Computed values

compound	space group	case	theory	result
TaRuGe	Ima2	99Ru Mössbauer spectrum	r2SCAN meta-GGA	mean isomer shift against Ru metal -0.34 mm/s
yttrium borate	Cmcm	at T = 300 K	r2SCAN meta-GGA	lattice thermal conductivity (a) 6.5 W/(m K); lattice thermal conductivity (b) 7.2 W/(m K); lattice thermal conductivity (c) 10 W/(m K)
K6PdAs2	R-3m	-	r²SCAN+rVV10	hole mass (in the ab plane) 2.4 m_e; hole mass (along c) 5.0 m_e
L21 TbCu2In	-	-	r2SCAN meta-GGA	reflectance (450 nm) 42 %; reflectance (550 nm) 52 %; reflectance (633 nm) 46 %; reflectance (650 nm) 46 %